Simulation summary

crystal & symmetry & functional & result \\
\hline
Pb2PaO4Cl & P4/mmm & r2SCAN+rVV10 & volume of the conventional unit cell (Z = 1) 135.1 Å³ \\
Zn12InHfTi4O7N11 & Pc & r2SCAN & volume of the conventional unit cell 887.0 Å³; number of formula units Z 2; volume per atom 12.32 Å³ \\
LaCrSb2 & P4/nmm & PBE & volume of the conventional unit cell (8 atoms) 209.9 Å³ \\
HgNiCl5 & C2/c & r2SCAN+U+rVV10 & volume of the conventional unit cell 639.8 Å³; number of atoms in the cell 28 \\